Cs$_{2}$NaCeBr$_{6}$ double perovskite | r²SCAN+U | μ_Ce 1.00 Bohr magnetons
CeCuInS$_{3}$ (#63) | r²SCAN shifted to the HSE06 gap | index of refraction along a at a wavelength of 589 nm 3.59 | b-axis refractive index at 589 nm 3.13 | refractive index n$_{c}$ at 589 nm 4.17